DFT results

TiRe deposited on O-terminated diamond(100) by r²SCAN with HSE06 band edges (remark: this method failed its lab check) → electron barrier 3.78 eV, hole barrier 1.51 eV
a-Ba2La2O5 gate dielectric on 4H-SiC by r²SCAN with hybrid band edges (remark: a learned potential made the glass; this method failed a lab check: barrier for electrons) → electron barrier -0.330 eV
MgTe2O5(010) covered by Sb(0001) by r²SCAN+rVV10 with HSE06 band edges (remark: this method failed a lab check: a barrier's change between two metals on one substrate) → electron barrier 1.39 eV, hole barrier 1.88 eV
P63/mcm Zr5Si3(0001) on P-6m2 InSe(0001) by r²SCAN+rVV10 with HSE06 band edges (remark: this method failed a lab check: a barrier's change between two metals on one substrate) → electron barrier 0.51 eV, hole barrier 0.60 eV